Task: estimate the r²SCAN linear response result for the barium manganese oxide BaMn$_{3}$O$_{4}$ in Pmn2$_{1}$, orthorhombic (transition: Curie).
Answer: Curie-Weiss temperature by linear response -814 K